monoclinic TiNb2O7 (space group Cm, no. 8) was studied in r²SCAN, where its maximum clamped-ion Pockels coefficient equals 1.44 pm/V.